Within GGA-PBEsol, cubic cadmium stannate is found to have a unit cell volume of 778.9 Å³ and a number of formula units Z of 8.
delafossite copper indium oxide in R-3m was studied in GGA-PBEsol, where its unit-cell volume (hexagonal axes) equals 162.6 Å³ and its number of formula units Z equals 3.
LaIBr<sub>2</sub> in Cmc2<sub>1</sub> was studied in r²SCAN+D3(BJ), where its volume of the unit cell (Z = 4) equals 554.6 Å³.
Within GGA-PBEsol, ScZrNO<sub>2</sub> in I2<sub>1</sub>2<sub>1</sub>2<sub>1</sub> is found to have a unit cell volume (20 atoms) of 246.4 Å³.
CsHSe in P2<sub>1</sub>/m was studied in SG4, where its volume of the conventional unit cell equals 200.1 Å³, its number of formula units Z equals 2 and its volume per atom equals 33.35 Å³.
Heusler TiFe<sub>2</sub>Si was studied in LDA, where its cell volume V equals 173.6 Å³ and its number of formula units Z equals 4.
Within PET-OMat-S (machine-learned potential), ScGaAl<sub>2</sub>N<sub>4</sub> in Cmmm is found to have a unit cell volume (16 atoms) of 154.0 Å³.
ScAg<sub>8</sub> in I4/mmm was studied in PET-OMat-S (machine-learned potential), where its cell volume V equals 327.6 Å³ and its number of formula units Z equals 2.
Ga5Al3Sb8 in Amm2 was studied in HSE06, where its unit cell volume equals 931.1 Å³, its number of formula units Z equals 2 and its volume per atom equals 29.10 Å³.
Y2Ti2SiGe in Imma was studied in r²SCAN, where its cell volume equals 499.0 Å³, its number of atoms in the cell equals 24 and its volume per atom equals 20.79 Å³.
Within PBEsol+D3, ordered In<sub>0.75</sub>Ga<sub>0.25</sub>Sb in Fmm2 is found to have a unit-cell volume (32 atoms) of 1054 Å³ and a volume per atom of 32.93 Å³.
Within r²SCAN, lutetium carbodiimide (Lu<sub>2</sub>(CN<sub>2</sub>)<sub>3</sub>) in R-3c is found to have a unit cell volume (hexagonal axes, 66 atoms) of 1011 Å³ and a volume per atom of 15.32 Å³.